DFT results

formula & space group & theory & heat capacity at constant volume (50 K) [J/(mol K)] & heat capacity at constant volume (100 K) [J/(mol K)] & heat capacity at constant volume (200 K) [J/(mol K)] & heat capacity at constant volume (298 K) [J/(mol K)] & heat capacity at constant volume (600 K) [J/(mol K)] & heat capacity at constant volume (1000 K) [J/(mol K)] \\
\hline
AgMg$_{2}$InS$_{4}$ & Cm & r2SCAN meta-GGA & 55.2 & 105.6 & 160.8 & 180.0 & 194.4 & 197.6 \\